DFT results

Within PBEsol, Y2ZrInN [P4/mmm] is found to have a C$_{33}$ of 241.1 GPa, a C$_{44}$ of 71.94 GPa, an isotropically averaged Drude plasma energy of 3.743 eV, an ω$_p$ (basal plane) of 3.878 eV, an intraband plasma energy for polarisation parallel to the c axis of 3.457 eV and a product of resistivity and electron mean free path, averaged over directions of 16.06 10⁻¹⁶ Ω m².